Computed values

Task: estimate the r2SCAN result for CoPdAu (P4/nmm, tetragonal).
Answer: states at the Fermi level 0.70 per eV per atom

Q: What does r2SCAN give for Sr2NiRh2 (Cmce, orthorhombic) (remark: metallic, and in good metals electrons carry most of the heat)?
A: The bulk over shear modulus is 2.41, the longitudinal sound speed is 4.00 km/s, the transverse sound speed is 2.07 km/s, the mean sound speed is 2.31 km/s, the Debye temperature is 246 K and the minimum lattice thermal conductivity is 0.58 W/(m K).

Q: What does r²SCAN+rVV10 with HSE06 band edges give for a Hg vacancy in MgHgSn2As4 (I-4, tetragonal) (remark: further charges may be stable)?
A: The transition level above valence band (0/-2) is 0.16 eV and the transition level below conduction band (0/-2) is 0.30 eV.

Task: estimate the HSE12 result for InGa2P2As (I-4m2, tetragonal).
Answer: computed smallest direct gap 1.886 eV

Q: What does r2SCAN give for CaAcSnN3 (Pmmn, orthorhombic)?
A: The mean Bader charge (Ca) is 1.48 e, the mean Bader charge (Ac) is 2.04 e, the mean Bader charge (Sn) is 1.76 e and the mean Bader charge (N) is -1.76 e.

Q: What does r2SCAN give for Li2Fe2W3O12 (Pbcn, orthorhombic)?
A: The density is 5.04 g/cm³, the energy above competing phases is 49 meV/atom and the cohesive energy is 5.85 eV/atom.

Q: What does PBEsol + SOC give for C15 LaIr2?
A: The root mean square Fermi speed is 0.24 ×10⁶ m/s, the coupling weighted logarithmic mean phonon energy is 11 meV, the coupling weighted root mean square phonon energy is 12 meV, the lambda times mean square phonon energy is 72 meV², the phonon energy below which half of lambda lies is 10 meV and the highest phonon energy is 25 meV.

Q: What does r2SCAN give for normal spinel magnesium orthotitanate (Fd-3m, cubic)?
A: The bulk over shear modulus is 1.88, the longitudinal sound speed is 8.87 km/s, the transverse sound speed is 4.94 km/s, the mean sound speed is 5.50 km/s, the Debye temperature is 748 K and the minimum lattice thermal conductivity is 2.2 W/(m K).
Experimentally, Mg2TiO4 (Fd-3m) has a longitudinal speed of sound of 8.48 km/s (spinel, polycrystal) and a transverse speed of sound of 4.67 km/s (spinel, polycrystal).